First-principles data

Zr3TaFe8 [R3m], (10-17) surface / DFT (r2SCAN) / surface energy: 2.53 J/m2
barium bismuth oxide Ba₃Bi₂O [Pbam, no. 55], (130) facet / r²SCAN+rVV10 (remark: may be polar) / surface energy: 0.64 J/m2
intermetallic TiTaAl₆ [P4/mmm, no. 123], (112) facet / DFT (r2SCAN) / surface energy: 1.74 J/m2
Ag₂CdSiTe₄ [I4̄, no. 82], (102) facet / DFT (r2SCAN) / surface energy: 0.33 J/m2
YMnSe3 [Pnma], (101) surface, ending in Se over Y / DFT (r2SCAN) / surface energy: 0.34 J/m2
PtBiSe [P213], (001) surface, 12.9 Å film / PET-MAD-S 1.6 (machine-learned potential) / surface energy: 0.50 J/m2
CaZrGeO₅ [P1̄, no. 2], (110) facet, terminated by 2 O, with O beneath / DFT (r2SCAN) / surface energy: 0.88 J/m2
Heusler MnPd₂Sn, (110) facet, 6.7 Å thin film / PET-OMat-S (machine-learned potential) / surface energy: 0.96 J/m2
TcTe₂O₆ [I4cm, no. 108], (112) facet / DFT (r2SCAN) / surface energy: 0.70 J/m2
orthorhombic SiS2 [Ibam], (110) surface, ending in S over S and 2 Si / r²SCAN+rVV10 / surface energy: 0.11 J/m2
intermetallic ZrIr [Cmcm, no. 63], (010) facet / DFT (r2SCAN) / surface energy: 1.80 J/m2
intermetallic Ta₄MoMn [P4/mmm, no. 123], (110) facet, spin-unpolarized / DFT (r2SCAN) / surface energy: 2.84 J/m2
ScTaO4 [Cmmm], (010) surface / DFT (r2SCAN) / surface energy: 0.65 J/m2
molybdenum fluoride Mo₂F [P3̄m1, no. 164], (011̄4) facet / DFT (r2SCAN) / surface energy: 0.20 J/m2
OsAl2 [I4/mmm], (105) surface / r²SCAN+rVV10 / surface energy: 2.56 J/m2
Sc2RuSi2 [C2/m], (20-1) surface / DFT (r2SCAN) / surface energy: 1.30 J/m2
intermetallic MnPd₄ [I4/m, no. 87], (001) facet, 5.9 Å thin film / vdW-DF-C09 (remark: not the ground state; doubtful: it includes the strain energy of another functional's geometry) / surface energy: 2.13 J/m2
Be₄SiC₃ [I4̄m2, no. 119], (116) facet / DFT (r2SCAN) / surface energy: 2.14 J/m2
zirconium indium antimonide ZrInSb₂ [Amm2, no. 38], (010) facet, 4.0 Å thin film / AM05 (remark: doubtful: it includes the strain energy of another functional's geometry) / surface energy: 0.86 J/m2
intermetallic ScNi₂Al₂ [P4/nmm, no. 129], (100) facet, 3.8 Å thin film / DFT (r2SCAN) / surface energy: 1.57 J/m2
intermetallic Mn₃Fe₅ [Cmmm, no. 65], (311) facet / DFT (r2SCAN) / surface energy: 2.31 J/m2
intermetallic HfAg [P4/nmm, no. 129], (100) facet, HfAg-terminated, with HfAg beneath / DFT (r2SCAN) / surface energy: 1.92 J/m2
intermetallic TiTa₆Fe₆ [R3̄m, no. 166], (011̄2) facet / DFT (r2SCAN) / surface energy: 2.91 J/m2
ordered CdTe₀.₈₇₅Se₀.₁₂₅ [F4̄3m, no. 216], (331) facet / r²SCAN+rVV10 / surface energy: 0.47 J/m2